First-principles data

According to r²SCAN, YNiZnSi2 (I-4m2) has a CIELAB lightness L* of 73, an a* coordinate in CIELAB color space of 5, a b* value of -2 and a chroma in the CIE L*a*b* colour space of 5.
According to r²SCAN, YAu₈Zn₄ (I4/mmm) has a CIELAB lightness L* of 89, an a* coordinate in CIELAB color space of 1, a b* value of 8 and a chroma in the CIE L*a*b* colour space of 8.